Compound	Method	Remark	Electron barrier [eV]	Hole barrier [eV]	observed
Si(110) covered by Ca5Au3	r2SCAN with HSE06 band edges	this method failed its lab check	0.61	0.51	-
Si(001) covered by Be	r2SCAN with HSE06 band edges	-	0.56	0.56	Be on Si: Schottky barrier for electrons = 0.75 eV (lightly doped n-type, diode saturation current), Schottky barrier for holes = 0.56 eV (p-type)
AlP(110) covered by NbN	r2SCAN with HSE06 band edges	this method failed a lab check: a barrier's change between two contacts on one III–V crystal; this method failed a lab check: a barrier's change between two nitrides or other such compounds on Si or Ge	0.550	1.71	-
c-BN(001) covered by TaGe2	r2SCAN with HSE06 band edges	this method failed its lab check	3.22	2.57	-
PdBi2 on ZnO(000-1)	r2SCAN with HSE06 band edges	this method failed its lab check	0.76	1.74	-
AlGaN2(000-1) covered by RuAl	r2SCAN with HSE06 band edges	this method failed its lab check	1.98	2.21	-
P-3m1 Sb2Te(0001) on I-42d CuGaTe2(110)	r2SCAN+rVV10 with HSE06 band edges	this method failed a lab check: a barrier's change between two metals on one substrate	0.79	0.41	-
Fm-3m YP(100) on F-43m InP(110)	r2SCAN+rVV10 with HSE06 band edges	this method failed a lab check: a barrier's change between two metals on one substrate	0.814	0.567	-
V2AlC(0001) on a WSe2(0001) substrate	r2SCAN+rVV10 with HSE06 band edges	this method failed a lab check: a barrier's change between two metals on one substrate	0.50	0.91	-
BP(001) covered by Ta5B6	r2SCAN with HSE06 band edges	this method failed its lab check	1.36	0.59	-
CdTe(001) covered by Cd	r2SCAN with HSE06 band edges	this method failed a lab check: a barrier's change between two contacts on one III–V crystal; this method failed a lab check: a barrier's change between two nitrides or other such compounds on Si or Ge	0.179	1.06	Cd on CdTe: Schottky barrier for holes = 1.18 eV
V(110) on a LaP(100) substrate, coincidence cell 2	r2SCAN+rVV10 with HSE06 band edges	this method failed a lab check: a barrier's change between two metals on one substrate	-0.571	0.646	-